Calculated properties

Zr6AlC4 (Cmcm, #63) | DFT-r2SCAN | degree of cancellation of the positive thermal expansivity contribution by negative-γ phonon modes at T = 300 K (r2SCAN meta-GGA): 0.00 % | fully quasi-harmonic mean linear thermal expansivity at T = 300 K computed with r2SCAN: 6.1 10⁻⁶/K | abs(mean αL − 21 × 10⁻⁶/K) at 300 K (r²SCAN): 15.0 10⁻⁶/K